Computed values

Formula; Method; Work per unit area to separate the interface into two free surfaces [J m-2]; d_min (film–substrate) [Å]; Interface dipole Δ [eV]
film of LaOCl(001) (P4/nmm) on BaHfN₂(001) (P4/nmm); r²SCAN+rVV10; 0.457; 3.16; 0.777